formula  space group  system  method  remark  result
selenium (Se)  C2/m  -  rev-vdW-DF2  doubtful  DOS near EF (about ±0.2 eV) 0.162 states/eV per atom
Ti3MoC3N  R3m  -2.25% biaxial strain in the (10-10) plane  DFT-PBEsol  -  DOS near EF (about ±0.2 eV) 0.362 states/eV per atom; strain energy per atom 20.58 meV per atom; mean in-plane normal stress in the tension-positive convention -15.42 GPa
ReCo2Ge  Fm-3m  -  DFT-PBEsol  -  DOS near EF (about ±0.2 eV) 1.758 states/eV per atom; mean magnitude of the group velocity on the Fermi surface 1.486 10⁵ m/s; spin polarization near the Fermi level -45.74 %; largest atomic spin magnetic moment 0.992 Bohr magnetons
ZrCu2Ge2  I4/mmm  -  r2SCAN+SOC  -  DOS near EF (about ±0.2 eV) 0.320 states/eV per atom
Hf3Se4  C2/m  (001)-oriented surface, 11.8 Å thick  SCAN+rVV10  -  DOS near EF (about ±0.2 eV) 0.221 states/eV per atom
BaScSn  P4/nmm  -  HISS  -  DOS near EF (about ±0.2 eV) 0.864 states/eV per atom
Fe4Co5  I4/mmm  -  optB88-vdW  -  DOS near EF (about ±0.2 eV) 0.937 states/eV per atom; spin polarization near the Fermi level -71.77 %; largest atomic spin magnetic moment 2.613 Bohr magnetons
yttrium dicarbide (YC2)  C2/m  -  DFT-HSE06  -  DOS near EF (about ±0.2 eV) 0.071 states/eV per atom
La2Ni4ZnGe3  P-4m2  -  DFT-r2SCAN  -  DOS near EF (about ±0.2 eV) 0.629 states/eV per atom
TiIrCoAl  F-43m  at 12 GPa  WC  doubtful: the average over energy may be far from the value at the Fermi level itself, and can even change the other way  DOS near EF (about ±0.2 eV) 0.403 states/eV per atom; spin polarization near the Fermi level 61.87 %
MnBSi  P21/m  -  DFT-r2SCAN  -  DOS near EF (about ±0.2 eV) 0.177 states/eV per atom
Cu8Sb  I4/mmm  -  r2SCAN+SOC  -  DOS near EF (about ±0.2 eV) 0.327 states/eV per atom
CaGe2Zn2  I4/mmm  at the lattice parameters of CaCu2Zn2  HSE12  -  DOS near EF (about ±0.2 eV) 0.196 states/eV per atom
niobium carbide (NbC)  P-6m2  -  SCAN  -  DOS near EF (about ±0.2 eV) 0.808 states/eV per atom; mean magnitude of the group velocity on the Fermi surface 3.697 10⁵ m/s
dihafnium silicide (Hf2Si)  -  film, in (100) orientation,, t ≈ 10 Å, outermost Hf atoms replaced with Nb  DFT (LDA)  -  DOS near EF (about ±0.2 eV) 0.969 states/eV per atom
TiPdAu  I4mm  -1% uniaxial deformation along [110]  SOGGA  -  DOS near EF (about ±0.2 eV) 0.500 states/eV per atom; mean magnitude of the group velocity on the Fermi surface 3.720 10⁵ m/s; strain energy per atom 1.496 meV per atom; uniaxial stress (tension positive) -2.858 GPa
BaCu4As2  R-3m  biaxially strained by -0.8% in the (0001) plane  DFT-r2SCAN  -  DOS near EF (about ±0.2 eV) 0.244 states/eV per atom; strain energy per atom 1.702 meV per atom; mean in-plane normal stress in the tension-positive convention -1.552 GPa
HfPdAu  I4mm  -  DFT-PBEsol  -  DOS near EF (about ±0.2 eV) 0.358 states/eV per atom; mean magnitude of the group velocity on the Fermi surface 5.672 10⁵ m/s; G_Hill 66.16 GPa; aggregate Young's modulus Y (VRH) 177.1 GPa; C11 222.6 GPa; C12 179.1 GPa
Ge2Pb5C  Pmm2  -  SOGGA  -  DOS near EF (about ±0.2 eV) 0.395 states/eV per atom
CoAlF6  R-3  at the lattice parameters of IrAlF6  DFT-PBEsol  -  DOS near EF (about ±0.2 eV) 0.847 states/eV per atom; spin polarization near the Fermi level -100 %; largest atomic spin magnetic moment 3.033 Bohr magnetons
NiCu2  C2/m  -  DFT-PBEsol  -  DOS near EF (about ±0.2 eV) 0.731 states/eV per atom
Hf3Mg2  R-3m  -  DFT (LDA)  -  DOS near EF (about ±0.2 eV) 1.286 states/eV per atom
Ru4IrNiAl4  P4mm  (110)-oriented surface, 6.2 Å thick  DFT (LDA)  -  DOS near EF (about ±0.2 eV) 1.139 states/eV per atom
V3PdCu  I4mm  (110)-oriented surface, 4.2 Å thick  DFT-PBEsol  -  DOS near EF (about ±0.2 eV) 1.099 states/eV per atom